First-principles data

Calculations on GaIn₄NAs₄ (No. 82) with r2SCAN yield a unit-cell volume of 483.9 Å³ and a number of formula units Z of 2.